crystal, symmetry, theory, direction-averaged hole mass m_h (harmonic mean) [m0]
Pb3SnTi2O9, "Cm, No. 8", DFT (PBE), 0.578